At the DFT (r2SCAN) level, La9Ru4In5 (I4/mmm, tetragonal) shows a conventional cell volume (Z = 2) of 991.4 Å³.